DFT results

1. PbNaI₃ (Pm3̄m, No. 221): MACE-MPA-0+D3(BJ) (machine-learned potential) unit-cell volume 252.4 Å³, number of atoms in the cell 5